{"formula": "trigonal AlSiCN", "sg": "P3m1, No. 156", "case": "at 8 GPa", "xc": "LAK", "atomic volume [Å3/atom]": 10.1}